{"compound": "ordered inverse spinel O₄SnZn₂", "space_group": "#91", "system": "O vacancy defect (VO), 8d site (0.01, 0.26, 0.76)", "method": "r2SCAN with HSE06 band edges", "remark": "further charges may be stable", "unpaired electrons (charge +2)": 0.00, "unpaired electrons (charge +1)": 1, "unpaired electrons (charge 0)": 0.00}
{"compound": "olivine CoMgO₄Si", "system": "T = 300 K", "method": "r2SCAN+U", "median free path (heat carriers) [nm]": 24, "median speed (heat carriers) [km/s]": 3.9, "median lifetime (heat carriers) [ps]": 6.0}